Simulation summary

r2SCAN+rVV10 gives Pnma Cs2S(001) on P-4m2 Si3Ge(210) [diamond structure (310)] a work of separation of 1.15 J m-2, a minimum interfacial distance of 2.17 Å and a potential step due to the interface dipole of -2.88 eV.
r2SCAN meta-GGA gives intermetallic PaPd6Cu (space group P4/mmm, #123) an atomic volume of 15.8 A^3/atom.
GFN1-xTB (tight binding) predicts that an aluminum-for-silicon substitution (Al_Si) in Ge8SiC (space group Imm2, #44) (1/5 substitution) has a DOS near E_F (about ±0.4 eV) of 0.106 states/eV per atom.
HSE06 hybrid DFT gives B3P3N8 (space group C2) a net magnetic moment μ of 0.00 μ_B/atom.